Calculated properties

When In1 Mg1 Rh1 Zr1 in F-43m, no. 216 is calculated with r2SCAN, the shortest Mg–In distance is 2.86 Å, the shortest Mg–Zr distance is 2.86 Å and the shortest Zr–Rh distance is 2.86 Å. When NbCrN on Si(111) is calculated with r²SCAN with HSE06 band edges (remark: this method failed its lab check), the n-type barrier height is 0.49 eV and the p-type barrier height is 0.63 eV. When fcc Au(100)/tetragonal BaTiO3(100) is calculated with r²SCAN+rVV10, the shortest interfacial contact distance is 2.51 Å and the interface dipole (ID) is 0.825 eV. When a Mo1 N8 Ti7(110) slab in Fm-3m, no. 225 (Ti4N4-terminated, with Ti3MoN4 beneath and, on the other side, Ti3MoN4-terminated, with Ti4N4 beneath) is calculated with r2SCAN, the average surface energy of the two slab faces is 2.79 J m-2 and the average tensile surface stress (τ11 + τ22)/2 is 1.2 N/m. When SrCaMg4 in F-43m is calculated with r2SCAN, the computed VBM–CBM gap is 0.00 eV. When Ag3 Cr1 F6 in R-3c, no. 167 is calculated with r²SCAN+U, the bulk elastic modulus is 39 GPa. When Cd1 Hg2 Se1 Te2 in Cmc21, no. 36 is calculated with r²SCAN + spin-orbit coupling (remark: The undoped crystal's own electrons and holes change the coefficient by 10 μV/K or more up to 10¹⁹ per cm³ at 300 K, up to 10²⁰ at 600 K and up to 10²⁰ at 900 K, and the second set's often at heavier doping and lower temperature too. Those values, of which some even have their sign reversed, hang on the gap, and on giving electrons and holes the same relaxation time. r2SCAN can close a real gap. HSE06 gives these bands a gap of 0.25 eV), the S_undoped(300 K) is -79 uV/K, the S_undoped(600 K) is -79 uV/K and the S_undoped(900 K) is -78 uV/K. We ran r²SCAN+rVV10 on As1 Cl6 K1 Tl2 in R-3, no. 148 and found that its splitting of the top two valence bands is 0.43 eV.